First-principles data

compound; symmetry; method; result
Ba₂Sc₂O₅; P4/mmm, #123; HSE06; unit cell volume (9 atoms) 141.0 Å³
Zr₂TiNb₂N₅; I4mm, #107; SevenNet-0 (machine-learned potential); "unit cell volume (Z = 2) 227.8 Å³; volume per atom 11.39 Å³"
Sr₂Ir₃Ge₅; Ibam, #72; r2SCAN; unit cell volume (40 atoms) 758.8 Å³
BaZn2Si; Cmcm; r2SCAN; unit cell volume (16 atoms) 366.5 Å³
Ba₂AlP₂; Cmc2₁, #36; PET-OMat-S (machine-learned potential); "unit cell volume 618.3 Å³; number of atoms in the cell 20"
ε-Cu₃Sn; Pmmn, #59; HSE06; unit cell volume (Z = 2) 115.3 Å³
Mo₃ReS₅Se₃; P3m1, #156; r2SCAN+D3(BJ)-ATM; unit cell volume (12 atoms) 229.7 Å³
LiIr2Pt2; P-3m1; LDA; "unit cell volume 138.1 Å³; number of atoms in the cell 10; volume per atom 13.81 Å³"
W₂NbSb; P4₂/mmc, #131; LDA; "unit cell volume 133.3 Å³; number of atoms in the cell 8"
La₂Au₃AgAl₄; P-4m2, #115; PBEsol; "unit cell volume 204.1 Å³; number of formula units Z 1; volume per atom 20.41 Å³"
CsZnP; Cmce; r2SCAN+rVV10; "unit cell volume 708.2 Å³; number of formula units Z 8; volume per atom 29.51 Å³"
ceria (CeO₂); Fm-3m, #225; RPBE; "unit cell volume (Z = 4) 167.5 Å³; volume per atom 13.95 Å³"